DFT results

ordered CrTa0.5Nb0.5C2 [#10]
functional: PBEsol
bulk modulus: 290 GPa

ordered Ga0.875Al0.125As [#216], oxygen atom occupying an arsenic lattice site, Wyckoff position 16e at (0.38, 0.38, 0.38)
functional: HSE06
transition level above valence band (+1/0): 0.77 eV
transition level below conduction band (+1/0): 0.69 eV
transition level above valence band (0/-1): 0.90 eV
transition level below conduction band (0/-1): 0.56 eV

TiRhPtZn [F-43m]
functional: r2SCAN
remark: elastically unstable
density: 11.9 g/cm³

Ta2O5 [#8], absolute temperature 600 K
functional: r2SCAN
lattice thermal conductivity (a): 1.8 W/(m K)
lattice thermal conductivity (b): 1.5 W/(m K)
lattice thermal conductivity (c): 2.3 W/(m K)

Cs2PIBr6 [#225]
functional: r2SCAN+rVV10
formation energy: -1.0 eV per atom

TaMoIrPt [#47]
functional: r2SCAN
mean interband ε2 from 800 to 2500 nm: 28

LaIn2Bi [#123]
functional: r2SCAN+rVV10
bulk modulus: 55 GPa

AsTeCl [#186]
functional: LDA
volume: 25 Å³ per atom

α-CaAlF5, oxygen atom occupying a fluorine lattice site, Wyckoff position 4e at (0, 0.06, 0.25)
functional: HSE06
transition level above valence band (+1/0): 1.32 eV
transition level below conduction band (+1/0): 8.32 eV
transition level above valence band (0/-1): 4.09 eV
transition level below conduction band (0/-1): 5.54 eV

ScVB4 [#191]
functional: r2SCAN
states at the Fermi level per eV per atom of its element (Sc 3d): 0.25
states at the Fermi level per eV per atom of its element (V 3d): 0.71
states at the Fermi level per eV per atom of its element (B 2p): 0.064

Sr2SbF [#131]
functional: r2SCAN
volume: 30 Å³ per atom

ordered AlAs0.5Sb0.5 [#25], neutral hydrogen interstitial, 48-site supercell, all Δμ = 0 relative to the elemental phases
functional: r2SCAN+SOC
remark: doubtful: it includes the strain energy of another functional's geometry
formation energy: 1.4 eV

CrPSeS3 [#12]
functional: r2SCAN+rVV10
rms displacement at 298 K (Se, a): 0.091 Å
rms displacement at 298 K (Se, b): 0.096 Å
rms displacement at 298 K (Se, c): 0.102 Å
rms displacement at 298 K (S, a): 0.097 Å
rms displacement at 298 K (S, b): 0.102 Å
rms displacement at 298 K (S, c): 0.116 Å

M-YTaO4 [#15], gallium atom occupying a tantalum lattice site, sublattice concentration 1/4
functional: r2SCAN
lattice constant a: 7.049 Å
lattice constant b: 10.97 Å
lattice constant c: 5.092 Å
mean distance from the doped site to its 4 nearest neighbours: 1.877 Å
change in volume per atom: 0.001 %

Mg2Au [P-62m]
functional: r2SCAN
mean Bader charge (Mg): 1.52 e
mean Bader charge (Au): -3.04 e

SrTe2F10 [#15]
functional: r2SCAN+rVV10
energy above hull: 0.0 meV/atom
cohesive energy: 3.99 eV/atom
density: 4.94 g/cm³
formation energy with spin-orbit coupling: -2.762 eV/atom

Na5Y4Si4O16F [#82]
functional: r2SCAN
rms displacement along one axis at 0 K (Na): 0.070 Å
rms displacement along one axis at 0 K (Y): 0.035 Å
rms displacement along one axis at 0 K (Si): 0.040 Å
rms displacement along one axis at 0 K (O): 0.058 Å
rms displacement along one axis at 0 K (F): 0.063 Å

Sc6SiP2Te3 [C2/m]
functional: r2SCAN
states at the Fermi level per eV per atom of its element (Sc 3d): 0.65
states at the Fermi level per eV per atom of its element (Si 3p): 0.095
states at the Fermi level per eV per atom of its element (P 3p): 0.043
states at the Fermi level per eV per atom of its element (Te 5s): 0.002
states at the Fermi level per eV per atom of its element (Te 5p): 0.073

BaSrYNbO6 [#16]
functional: HSE06
calculated band gap: 4.6 eV

Mn2Ir [#62]
functional: r2SCAN
electrons per atom (filled shells, Mn 3d): 5.6
band centre from the Fermi level (filled shells, Mn 3d): -3.09 eV
electrons per atom (filled shells, Ir 5d): 8.2
band centre from the Fermi level (filled shells, Ir 5d): -3.15 eV

RuCo2Ni2Si10 [#160], +2.4% [0001] uniaxial strain
functional: SevenNet-l3i5 (machine-learned potential)
energy relative to the unstrained cell: 2.143 meV/atom
uniaxial stress, positive in tension: 2.170 GPa

CdSnO3 [Cmcm]
functional: HISS
lowest optical phonon at the zone centre (negative if imaginary): 74.92 cm⁻¹

Y5As4P [I4/m]
functional: r2SCAN
field gradient Vzz (As): 0.40 ×10²¹ V/m²
field gradient's asymmetry (As): 0.17
quadrupole coupling size (As): 3.02 MHz
highest NQR line (As): 1.52 MHz
field gradient Vzz (P): 0.36 ×10²¹ V/m²
field gradient's asymmetry (P): 0.00

ordered Sr0.5Ca0.5Mg2Pt [#38]
functional: r2SCAN
width of hyperbolic range: 0.00 eV
mean interband ε2 from 800 to 2500 nm: 33

antiperovskite Ca3SnO [Pm-3m]
functional: rev-vdW-DF2
lowest optical phonon at the zone centre (negative if imaginary): 114.1 cm⁻¹

SrCuRuO5 [#15], 99Ru Mössbauer effect
functional: r2SCAN
isomer shift against Ru metal (Ru): 0.25 mm/s
quadrupole coupling (Ru): -0.29 mm/s
field gradient Vzz (Ru): -3.78 ×10²¹ V/m²
field gradient's asymmetry (Ru): 0.72

SnGeSTe [Pmn21]
functional: LDA
calculated band gap: 0.6 eV

ZnAl2Se2S2 [#5], p-type carriers
functional: r2SCAN+SOC
highest power factor over relaxation time (300 K): 22 ×10¹⁰ W/(m K² s)
highest power factor over relaxation time (600 K): 39 ×10¹⁰ W/(m K² s)
highest power factor over relaxation time (900 K): 48 ×10¹⁰ W/(m K² s)

FeSi [#12]
functional: r2SCAN
net magnetic moment: 0.0 μB per atom
experimental value: FeSi (phase not stated): saturation moment per atom = 0.1 μB (5 K, disordered alloy, per Fe atom, magnetisation measurements)

Sr3Ta2O8 [#166]
functional: HSE06
electronic permittivity: 3.22
refractive index: 1.80
birefringence: 0.034
reflectance below the gap: 0.081
electronic polarisability: 20.8 Å³ per formula unit

Ag2MnAuCl8 [P-1]
functional: r2SCAN+U
formation energy: -0.8 eV per atom

BaMg30NiO32 [#123]
functional: r2SCAN+U
hole mass (along c): 2.0 m_e